Simulation summary

Compound & Symmetry & Method & Remark & Result \\
\hline
Co3Pt & Pm-3m & MS-B86bl & - & volume of the unit cell 48.84 Å³; number of formula units Z 1; volume per atom 12.21 Å³ \\
TlSe-type InGaTe2 & - & DFT (r2SCAN) & - & cell volume V 494.9 Å³; number of formula units Z 4 \\
CaLi4P2 & R-3m & r²SCAN+SOC & - & unit cell volume (hexagonal axes) 347.8 Å³; number of atoms in the cell 21 \\
TiGe & Cmcm & DFT (PBEsol) & - & volume of the conventional unit cell (8 atoms) 125.0 Å³; volume per atom 15.63 Å³ \\
BaGaH5 & P2_1 & DFT (LDA) & doubtful: this method may have relaxed the cell to another structure than the given one & volume of the conventional unit cell 171.2 Å³; number of formula units Z 2; volume per atom 12.23 Å³ \\
NiBeSi & P4_2/mmc & DFT (r2SCAN) & - & unit-cell volume 70.98 Å³; number of formula units Z 2; volume per atom 11.83 Å³ \\
quadruple perovskite YCu3Cr4O12 & - & DFT (r2SCAN) & - & volume of the conventional unit cell (Z = 2) 380.0 Å³ \\
V2CoPd6 & Fmmm & DFT (r2SCAN) & - & cell volume V 512.6 Å³; number of formula units Z 4 \\
TaMoN2 & P4/mmm & DFT (PBEsol) & - & unit cell volume 40.73 Å³; number of atoms in the cell 4 \\
Os2FeSn & Fm-3m & DFT (PBEsol) & - & conventional cell volume (16 atoms) 236.5 Å³ \\
Ba8O(O2)7 & C2/m & hybrid DFT (HSE06) & - & volume of the unit cell (92 atoms) 1574 Å³ \\
TeS2 & C2 & r²SCAN+D4 & - & unit cell volume (Z = 2) 165.1 Å³; volume per atom 27.52 Å³ \\